Calculated properties

In2AlAs3 [Imm2] was studied in r2SCAN+rVV10, where its cell volume (12 atoms) equals 313.6 Å³.
hexagonal Cu₆GeTaS₈ [P6₃mc] was studied in DFT-r2SCAN, where its unit cell volume (32 atoms) equals 606.4 Å³.
In4Bi3Sb [P-43m] was studied in MACE-MPA-0 (machine-learned potential), where its unit cell volume equals 307.6 Å³, its number of atoms in the cell equals 8 and its volume per atom equals 38.45 Å³.
hexagonal Sn₂S (tin sulfide) [P6₃/mmc] was studied in DFT-r2SCAN, where its unit cell volume (Z = 2) equals 146.6 Å³.
triclinic ZrSnGe₂O₈ [P1̄] was studied in DFT-r2SCAN, where its volume of the unit cell equals 119.9 Å³ and its number of atoms in the cell equals 12.
In4P2AsSb [I-4] was studied in DFT-PBEsol, where its unit cell volume equals 451.2 Å³ and its number of atoms in the cell equals 16.
rhombohedral GeSb₂STe₃ [R3m] was studied in r2SCAN+rVV10, where its volume of the unit cell (hexagonal axes) equals 612.7 Å³ and its number of formula units Z equals 3.
3C-GeC was studied in PET-OMAD-S (machine-learned potential), where its volume of the conventional unit cell equals 95.08 Å³, its number of formula units Z equals 4 and its volume per atom equals 11.89 Å³.
tetragonal CaSi₂ was studied in DFT-PBEsol, where its unit cell volume equals 240.2 Å³, its number of formula units Z equals 4 and its volume per atom equals 20.01 Å³.
Within DFT (LDA), HgY [Pm-3m] is found to have a unit-cell volume of 47.73 Å³ and a number of formula units Z of 1.
cubic Ti₂Cu₆B (titanium copper boride) [Fm3̄m] was studied in PET-OMat-S (machine-learned potential), where its conventional cell volume equals 451.9 Å³ and its number of atoms in the cell equals 36.
Within r2SCAN+rVV10, trigonal GeGa₂Sb₂Te₇ [P3m1] is found to have a unit-cell volume of 351.6 Å³ and a number of atoms in the cell of 12.
Within r2SCAN+U, monoclinic La₅Mo₂O₁₂ (lanthanum molybdenum oxide) [C2] is found to have a cell volume V (38 atoms) of 590.1 Å³.
tetragonal Cd₃F₂Cl₄ [I4/mmm] was studied in PBEsol+D3(BJ), where its cell volume V (18 atoms) equals 474.0 Å³.
Within MACE-MPA-0 (machine-learned potential), BaSr2Fe2Si4O14 [C2] is found to have a cell volume of 607.4 Å³ and a number of formula units Z of 2.
Bi4Sn [I4/mmm] was studied in MACE-MPA-0 (machine-learned potential), where its conventional cell volume equals 311.9 Å³ and its number of atoms in the cell equals 10.
monoclinic Sc₄Te₅Se [C2] was studied in DFT-HSE06, where its conventional cell volume equals 586.3 Å³ and its number of atoms in the cell equals 20.
half-Heusler HfPdSn was studied in MS2, where its volume of the unit cell (Z = 4) equals 247.8 Å³ and its volume per atom equals 20.65 Å³.
Within EAM (force field), CuAl2-type Ta₂Ni [I4/mcm] is found to have a unit-cell volume of 185.2 Å³ and a number of formula units Z of 4.
triclinic Ba₄SiGe₃O₁₂ [P1] was studied in DFT-PBEsol, where its cell volume equals 330.1 Å³ and its number of atoms in the cell equals 20.
Within DFT-r2SCAN, orthorhombic RhSbO₄ [Cmmm] is found to have a unit cell volume of 133.6 Å³ and a number of formula units Z of 2.
Within rVV10, trigonal GeBi₂Sb₂Se₇ [P3m1] is found to have a conventional cell volume (Z = 1) of 337.8 Å³.
monoclinic C₁₅H₁₆N₂O₅ [P2₁] was studied in r2SCAN+rVV10, where its cell volume equals 684.0 Å³, its number of atoms in the cell equals 76 and its volume per atom equals 9.000 Å³.
hexagonal Hf₂ZrB₄P [P6̄m2] was studied in DFT-r2SCAN, where its unit cell volume equals 95.28 Å³ and its number of formula units Z equals 1.
Within DFT-PBE, hexagonal SiSn [P6̄m2] is found to have a cell volume V (4 atoms) of 111.4 Å³.
Within DFT-r2SCAN, triclinic La₂CrTcO₈ (lanthanum chromium technetium oxide) [P1̄] is found to have a unit cell volume of 157.6 Å³, a number of atoms in the cell of 12 and a volume per atom of 13.13 Å³.
cubic CoNiSi (cobalt nickel silicide) [F4̄3m] was studied in vdW-DF-cx, where its volume of the conventional unit cell (Z = 4) equals 150.9 Å³.
orthorhombic IrSbTe [Pca2₁] was studied in DFT-PBEsol, where its conventional cell volume (Z = 4) equals 262.5 Å³ and its volume per atom equals 21.88 Å³.
monoclinic Al₄Se₃Te₃ [P2/m] was studied in PBE+D3(BJ), where its unit cell volume equals 236.6 Å³ and its number of formula units Z equals 1.
tetragonal intermetallic La₈Rh₅Au [I4̄] was studied in DFT-r2SCAN, where its volume of the conventional unit cell equals 744.8 Å³, its number of atoms in the cell equals 28 and its volume per atom equals 26.60 Å³.
Within r2SCAN+U+rVV10, monoclinic Ta₂MoO₇ (tantalum molybdenum oxide) [Cm] is found to have a volume of the unit cell (Z = 6) of 821.4 Å³.
hexagonal Y₂Cu₂S (yttrium copper sulfide) [P6̄m2] was studied in DFT-PBEsol, where its cell volume (Z = 1) equals 99.16 Å³.